Computed values

La2NbAsO8 [I-4m2, #119] (-1% (100) biaxial strain) was studied in GW (G₀W₀@HSE06), where its theoretical band gap equals 7.08 eV.
Within optB88-vdW, TiGe [Cmcm, #63] (lattice fixed to that of ZrGe) is found to have a theoretical band gap of 0.00 eV.